First-principles data

## RhSbP (P21/c), Ge on P's site
r2SCAN with HSE06 band edges results
E(0/-) - E_VBM: 0.01 eV
E_CBM - E(0/-): 0.73 eV

## monoclinic BiO3Sr (P21/c, #14), O vacancy, site 4e at 0.23 0.69 0.45
hybrid DFT (HSE06) results
remark: further charges may be stable
E(2+/0) - E_VBM: 0.43 eV
E_CBM - E(2+/0): 0.76 eV

## monoclinic zirconium(IV) oxide (P21/c, #14), complex of a substitutional C impurity at the O site and a substitutional Sc impurity at the Zr site
PBE0 results
remark: C_O–Sc_Zr(+3) has rearranged away from the named sites
E(5+/3+) - E_VBM: 2.88 eV
E(3+/+) - E_VBM: 3.57 eV

## MgSnP2 (I-42d), interstitial H
r2SCAN with HSE06 band edges results
E(+/-) - E_VBM: 1.49 eV
E_CBM - E(+/-): 0.60 eV

## ZnSeO3 (Pnma), C on O's site, site 8d at 0.19 0.08 0.37
DD-RSH-CAM results
remark: further charges may be stable
E(-/2-) - E_VBM: 3.79 eV
E_CBM - E(-/2-): 2.53 eV

## zircon-type hafnium(IV) silicate, complex of a substitutional P impurity at the Si site and a substitutional Y impurity at the Hf site
PBE0 results
remark: some electrons of P_Si–Y_Hf(-4) may be the host's own; P_Si–Y_Hf(-4) may not be converged
E(2-/4-) - E_VBM: 7.20 eV

## monoclinic indium gallium zinc oxide (P2/m, #10), complex of a substitutional Li impurity at the Zn site and an In vacancy, an ordered alloy
hybrid DFT (HSE06) results
remark: Li_Zn–v_In(-4) may not be converged; Li_Zn–v_In can rearrange into a lower defect
E(3-/4-) - E_VBM: 2.32 eV
E_CBM - E(3-/4-): 0.66 eV

## MgO (Fm-3m), Li on Mg's site next to Ti on Mg's site
PBE0 results
E(+/0) - E_VBM: 3.91 eV
E(0/-) - E_VBM: 5.79 eV

## β-lead(II) tellurite, substitutional vanadium impurity at the Te site
DD-RSH-CAM results
remark: further charges may be stable
E(+/0) - E_VBM: 2.61 eV
E(0/-) - E_VBM: 3.65 eV

## Cd4OS3 (Pmn21), interstitial H
hybrid DFT (HSE06) results
E(+/0) - E_VBM: 1.75 eV
E_CBM - E(+/0): 0.02 eV

## orthorhombic strontium orthogermanate (Fddd, #70), O vacancy
DD-RSH-CAM results
remark: further charges may be stable
E(2+/0) - E_VBM: 4.21 eV
E_CBM - E(2+/0): 3.10 eV

## Hf3GeO8 (I-42m), O vacancy, site 8i at 0.21 0.21 0.41
DD-RSH-CAM results
E(2+/0) - E_VBM: 3.85 eV
E_CBM - E(2+/0): 3.66 eV

## tetragonal CdHg3S4 (I-42m, #121), substitutional Mn impurity at the Cd site
r2SCAN+rVV10 with HSE06 band edges results
E(+/0) - E_VBM: 0.12 eV
E_CBM - E(+/0): 0.70 eV

## tetragonal In2Se4Te (I4/m, #87), substitutional Ni impurity at the Te site
hybrid DFT (HSE06) results
remark: further charges may be stable
E(0/-) - E_VBM: 1.41 eV
E_CBM - E(0/-): 0.64 eV

## fluorite calcium difluoride, complex of a substitutional La impurity at the Ca site and a substitutional O impurity at the F site
PBE0 results
E(+/0) - E_VBM: 3.41 eV

## trigonal barium metatantalate (P-31m, #162), substitutional Ti impurity at the Ta site
hybrid DFT (HSE06) results
E(+/-) - E_VBM: 1.14 eV
E_CBM - E(+/-): 4.80 eV
E(-/2-) - E_VBM: 5.10 eV
E_CBM - E(-/2-): 0.83 eV

## monoclinic CaB5O8(OH)·H2O (P21/c, #14), H interstitial
hybrid DFT (HSE06) results
E(+/-) - E_VBM: 4.25 eV
E_CBM - E(+/-): 3.08 eV

## 15R-carborundum, substitutional Al impurity at the C site, site 3a at 0 0 0.05
r2SCAN with HSE06 band edges results
E(3+/2+) - E_VBM: 0.57 eV
E_CBM - E(3+/2+): 2.29 eV
E(2+/+) - E_VBM: 0.92 eV
E_CBM - E(2+/+): 1.94 eV

## orthorhombic niobium oxide trifluoride (Cmcm, #63), substitutional W impurity at the Nb site
hybrid DFT (HSE06) results
remark: further charges may be stable
E(+/0) - E_VBM: 3.72 eV
E_CBM - E(+/0): 0.32 eV

## Zn2As2O7 (C2/c), Mo on As's site, site 8f at 0.07 0.48 0.87
DD-RSH-CAM results
E(+/0) - E_VBM: 4.57 eV
E_CBM - E(+/0): 1.84 eV
E(0/-) - E_VBM: 5.80 eV
E_CBM - E(0/-): 0.61 eV

## monoclinic hafnium(IV) oxide, complex of a substitutional Lu impurity at the Hf site and a substitutional Sr impurity at the Hf site
PBE0 results
remark: the host may rearrange around Lu_Hf–Sr_Hf(0); the host may rearrange around Lu_Hf–Sr_Hf(-1)
E(0/-) - E_VBM: 1.19 eV

## CuAu-ordered CuInS2 (P-4m2), interstitial Cu
r2SCAN with HSE06 band edges results
E(+/0) - E_VBM: 1.11 eV
E_CBM - E(+/0): 0.01 eV

## cubic BaF2 (Fm-3m), Cl on F's site
r2SCAN with HSE06 band edges results
remark: further charges may be stable
E(0/-) - E_VBM: 8.57 eV
E_CBM - E(0/-): 0.19 eV

## monoclinic Al2As4Sr3 (C2/c, #15), substitutional Cr impurity at the Al site
r2SCAN+rVV10 with HSE06 band edges results
remark: further charges may be stable
E(+/0) - E_VBM: 0.30 eV
E_CBM - E(+/0): 1.47 eV
E(0/-) - E_VBM: 0.70 eV
E_CBM - E(0/-): 1.08 eV
E(-/2-) - E_VBM: 1.23 eV
E_CBM - E(-/2-): 0.55 eV

## monoclinic Ag2CdSSe3Sn (Cm, #8), substitutional In impurity at the Cd site
r2SCAN+rVV10 with HSE06 band edges results
E(+/0) - E_VBM: 0.81 eV
E_CBM - E(+/0): 0.01 eV

## α-quartz silicon(IV) oxide, complex of a substitutional Al impurity at the Si site and a substitutional Ga impurity at the Si site
hybrid DFT (HSE06) results
E(0/-) - E_VBM: 1.20 eV
E_CBM - E(0/-): 6.59 eV
E(-/2-) - E_VBM: 3.39 eV
E_CBM - E(-/2-): 4.39 eV

## tetragonal C4H6AgN3 (I-42d, #122), substitutional Si impurity at the N site, site 16e at 0.12 0.72 0.23
hybrid DFT (HSE06) results
E(+/0) - E_VBM: 0.31 eV
E_CBM - E(+/0): 3.96 eV
E(0/-) - E_VBM: 1.99 eV
E_CBM - E(0/-): 2.28 eV

## Cd3ZnO4 (Pmn21), interstitial O
r2SCAN with HSE06 band edges results
E(+/0) - E_VBM: 0.78 eV
E_CBM - E(+/0): 0.52 eV

## orthorhombic Ba3O4Sr (Cmmm, #65), substitutional Li impurity at the Sr site
hybrid DFT (HSE06) results
E(+/-) - E_VBM: 0.39 eV
E_CBM - E(+/-): 3.00 eV

## Ca3WO6 (R-3), Ca vacancy
r2SCAN with HSE06 band edges results
E(-/2-) - E_VBM: 1.94 eV
E_CBM - E(-/2-): 2.94 eV

## gallium monoarsenide, As-on-Ga antisite defect
r2SCAN with HSE06 band edges results
E(2+/+) - E_VBM: 0.30 eV
E_CBM - E(2+/+): 1.05 eV
E(+/0) - E_VBM: 0.73 eV
E_CBM - E(+/0): 0.62 eV

## Ir2S3 (Pbcn), interstitial S
r2SCAN with HSE06 band edges results
E(2+/+) - E_VBM: 0.56 eV
E_CBM - E(2+/+): 1.22 eV
E(+/0) - E_VBM: 0.62 eV
E_CBM - E(+/0): 1.16 eV